First-principles data

Crystal & Symmetry & Functional & Result \\
\hline
HfPd$_{3}$ & I4/mmm, #139 & DFT (r2SCAN) & unit cell volume 127.2 Å³; number of atoms in the cell 8; volume per atom 15.90 Å³ \\
rock-salt barium sulfide & - & DFT-PBEsol & unit cell volume (Z = 4) 255.9 Å³ \\
MgMnPt$_{2}$ & Cmmm, #65 & MACE-MPA-0 (machine-learned potential) & unit cell volume (Z = 2) 123.6 Å³ \\
Tl$_{3}$PdBr$_{5}$ & Immm, #71 & r²SCAN+rVV10 & unit cell volume 582.1 Å³; number of atoms in the cell 18 \\
TbCuAs$_{2}$ & P4/nmm, #129 & DFT-PBEsol & unit cell volume (Z = 2) 145.0 Å³; volume per atom 18.12 Å³ \\
TiNbSiGe & Pmm2, #25 & DFT-PBE & unit cell volume (Z = 2) 129.1 Å³ \\
Ag$_{7}$Au & P$\bar{1}$, #2 & PET-OMat-S (machine-learned potential) & unit cell volume 142.8 Å³; number of atoms in the cell 8 \\
Cu$_{2}$ZnHfSe$_{4}$ & I$\bar{4}$, #82 & PET-OMAD-S (machine-learned potential) & unit cell volume 357.9 Å³; number of atoms in the cell 16; volume per atom 22.37 Å³ \\
Sm$_{2}$NiC$_{4}$ & Ibam, #72 & DFT-PBE & unit cell volume 389.5 Å³; number of atoms in the cell 28 \\
WZrS$_{4}$ & Cmm2, #35 & r²SCAN+D3(BJ) & unit cell volume (12 atoms) 243.0 Å³ \\
CuAl$_{3}$ & C2/m, #12 & EAM (force field) & unit cell volume 112.4 Å³; number of formula units Z 2 \\
BaMgHfTiO$_{6}$ & F$\bar{4}$3m, #216 & DFT-PBEsol & unit cell volume (40 atoms) 511.2 Å³ \\
Li$_{2}$SrOs$_{2}$O$_{7}$ & I4/mmm, #139 & DFT (r2SCAN) & unit cell volume 267.1 Å³; number of formula units Z 2; volume per atom 11.13 Å³ \\
C5H9LuN2O8 & C2221 & r²SCAN+rVV10 & unit cell volume 987.0 Å³; number of formula units Z 4 \\
CsAlTe$_{2}$ & Ama2, #40 & PET-OMAD-S (machine-learned potential) & unit cell volume (16 atoms) 702.9 Å³; volume per atom 43.93 Å³ \\
BaAg$_{2}$GeS$_{4}$ & I$\bar{4}$2m, #121 & DFT (r2SCAN) & unit cell volume 379.2 Å³; number of atoms in the cell 16; volume per atom 23.70 Å³ \\